Calculated properties

Crystal & Symmetry & Method & Electronic DOS at the Fermi energy [per eV per atom] \\
\hline
Sn4Rh2Sr3 & C2/m & r2SCAN meta-GGA & 0.56 \\
CdAu5Li2 & I4/mmm & r2SCAN meta-GGA & 0.29 \\
Bi2Y3Sb & P-3m1 & r²SCAN+rVV10 & 0.12 \\
GaPd4As & Pnma & r2SCAN meta-GGA & 0.22 \\
Al2Mn2LaC & P4/mmm & r2SCAN meta-GGA & 0.38 \\
BiIn2Te & Cmcm & r²SCAN+rVV10 & 0.27 \\
ScIrGe & P-62m & r2SCAN meta-GGA & 0.28 \\
ZnPtMn & P-62m & r2SCAN meta-GGA & 0.41 \\
FeY2LaSr & P4/mmm & r2SCAN meta-GGA & 0.81 \\
Sn6Ni4Mg & I-42m & r2SCAN meta-GGA & 0.41 \\
Mn4Al3 & C2/m & r2SCAN meta-GGA & 0.75 \\
Ca3MgNi8 & R3m & r2SCAN meta-GGA & 0.74 \\
Co2Ta3Zr & Fmm2 & r2SCAN meta-GGA & 0.87 \\
Mn8Nb3Ta & P1 & r2SCAN meta-GGA & 0.79 \\
TaNi5Zn4 & P4/mmm & r2SCAN meta-GGA & 0.42 \\
RhWTa4 & P4/mmm & r2SCAN meta-GGA & 0.60 \\